DFT results

Task: estimate the r2SCAN+D3(BJ) result for orthorhombic NaKRbCsS2 (Pmm2).
Answer: unit cell volume 188.8 Å³ and number of atoms in the cell 6

Task: estimate the r2SCAN meta-GGA result for tetragonal Ti-Ta-Ru compound TiTaRu2 (P4/mmm).
Answer: cell volume 60.10 Å³ and number of atoms in the cell 4

Q: What does DFT (PBEsol) give for rhombohedral titanium telluride Ti5Te8 (R3)?
A: The unit cell volume (hexagonal axes, 117 atoms) is 2838 Å³ and the volume per atom is 24.26 Å³.

Task: estimate the CHGNet 0.3.0 (machine-learned potential) result for Mn2AlB2 MAB phase (Cmmm).
Answer: conventional cell volume 92.61 Å³ and number of formula units Z 2

Q: What does DFT-LDA give for delafossite CuInO2 (R-3m)?
A: The volume of the conventional unit cell (hexagonal axes, Z = 3) is 161.4 Å³.

Task: estimate the r2SCAN meta-GGA result for trigonal indium molybdenum nitride InMoN2 (P-3m1).
Answer: volume of the conventional unit cell 104.5 Å³, number of atoms in the cell 8 and volume per atom 13.06 Å³

Task: estimate the r2SCAN meta-GGA result for orthorhombic titanium molybdenum silicide TiMo2Si6 (C222).
Answer: volume of the conventional unit cell (18 atoms) 243.2 Å³

Task: estimate the r2SCAN meta-GGA result for Fe4Ni15Al (P4/mmm).
Answer: unit cell volume (20 atoms) 217.0 Å³

Q: What does optB88-vdW give for Nb7Pt (P4/mmm)?
A: The unit cell volume (8 atoms) is 143.1 Å³.

Task: estimate the r2SCAN+rVV10 result for tetragonal W-Pt-Rh compound WPtRh (I4mm).
Answer: unit cell volume (6 atoms) 88.39 Å³ and volume per atom 14.73 Å³

Task: estimate the r2SCAN meta-GGA result for Cs2CuAuSe6 (C2).
Answer: conventional cell volume 629.0 Å³ and number of atoms in the cell 20

Task: estimate the r2SCAN+rVV10 result for monoclinic Sc2SbTe3 (P2_1/m).
Answer: unit cell volume 2169 Å³ and number of formula units Z 12

Task: estimate the MACE-MPA-0 (machine-learned potential) result for D03 Fe3Si.
Answer: cell volume V (16 atoms) 179.2 Å³

Q: What does optB88-vdW give for Mg3Cd (P63/mmc)?
A: The cell volume V is 173.1 Å³, the number of formula units Z is 2 and the volume per atom is 21.64 Å³.

Task: estimate the HSE06 hybrid DFT result for Ta4Re (R-3m).
Answer: cell volume (hexagonal axes, Z = 3) 258.0 Å³

Task: estimate the DFT (PBEsol) result for monoclinic Ba-Fe-Ga compound BaFe3Ga3 (P2_1/m).
Answer: cell volume V 243.6 Å³, number of formula units Z 2 and volume per atom 17.40 Å³

Q: What does r2SCAN meta-GGA give for alpha-CsSO2F?
A: The unit-cell volume is 421.8 Å³ and the number of formula units Z is 4.

Task: estimate the DFT (PBE) result for tetragonal ordered Ta0.5Nb0.5C (P4/mmm).
Answer: conventional cell volume (4 atoms) 44.90 Å³ and volume per atom 11.22 Å³

Task: estimate the PET-OMat-S (machine-learned potential) result for tetragonal SnSiGe2 (P-4m2).
Answer: volume of the conventional unit cell 102.8 Å³ and number of formula units Z 1

Task: estimate the rev-vdW-DF2 result for monoclinic Au2RbCsCl2F4 (Cm).
Answer: unit-cell volume 511.0 Å³, number of formula units Z 2 and volume per atom 25.55 Å³

Task: estimate the r2SCAN+U result for Fe3Ge2O8 (P21/c).
Answer: unit-cell volume 581.9 Å³ and number of atoms in the cell 52

Task: estimate the PET-OMat-S (machine-learned potential) result for monoclinic WGeSi (C2/c).
Answer: unit cell volume (12 atoms) 174.6 Å³ and volume per atom 14.55 Å³

Task: estimate the MEAM (force field) result for CrCo5 (Amm2).
Answer: unit cell volume 133.3 Å³, number of formula units Z 2 and volume per atom 11.10 Å³

Task: estimate the r2SCAN meta-GGA result for monoclinic indium gold phosphide In3Au2P5 (C2/m).
Answer: unit cell volume (Z = 2) 387.5 Å³